Compound, Space group, Theory, Result
LuNi4Sn, "F-43m, cubic", optB88-vdW, cell volume V (24 atoms) 342.0 Å³
NaVO2, "C2/m, monoclinic", DFT (PBEsol), cell volume V 80.19 Å³; number of formula units Z 2
LaNCl, "C2/m, monoclinic", r2SCAN+rVV10, cell volume V (Z = 4) 259.7 Å³; volume per atom 21.64 Å³
NbMo2B6, "R-3m, rhombohedral", PET-OMAD-S (machine-learned potential), "cell volume V (hexagonal axes, 27 atoms) 237.0 Å³; volume per atom 8.778 Å³"
Mg4Pd3Cu, "C2/m, monoclinic", EAM (force field), cell volume V (16 atoms) 285.0 Å³; volume per atom 17.81 Å³
Heusler ScNi2Sn, -, r2SCAN meta-GGA, cell volume V 239.5 Å³; number of atoms in the cell 16
rocksalt tin selenide, -, RPBE, cell volume V (Z = 4) 230.3 Å³
zirconium dichloride, "P63/mmc, hexagonal", r2SCAN+rVV10, cell volume V (6 atoms) 128.6 Å³
ZnNi3TiSiO8, "R3m, rhombohedral", rigid-ion Morse (force field), cell volume V (hexagonal axes) 421.6 Å³; number of atoms in the cell 42
K2PdC2, "P-3m1, trigonal", PET-MAD-S 1.6+D3(BJ) (machine-learned potential), cell volume V 115.9 Å³; number of formula units Z 1; volume per atom 23.19 Å³
La2HgThO6, "R-3m, rhombohedral", HSE06 hybrid DFT, "cell volume V (hexagonal axes, Z = 3) 522.6 Å³"
K2YScSe4, "P2/m, monoclinic", HSE06 hybrid DFT, cell volume V 221.2 Å³; number of atoms in the cell 8